DFT results

Q: What does PBE+D3(BJ) give for a sheet of SiS2 (space group P21/c) (3 layers)?
A: The energy of cleavage is 0.26 J/m².